First-principles data

[r2SCAN] Bi2Ba2S5 (#12): mean distance from Ba to its 7 nearest neighbours = 3.252 Å